[DFT-HSE06] KTlSr2Br6 [R3, #146]: volume of the unit cell (hexagonal axes) = 1190 Å³, number of formula units Z = 3
[DFT-PBEsol] Mg2BN2I [C2/c]: unit cell volume = 389.5 Å³, number of atoms in the cell = 24, volume per atom = 16.23 Å³
[r²SCAN+rVV10] AlC2O3 [C2/m, #12]: unit cell volume (Z = 4) = 261.6 Å³
[DFT-PBE] TiZr3N4 [P4/mmm]: unit-cell volume = 92.82 Å³, number of atoms in the cell = 8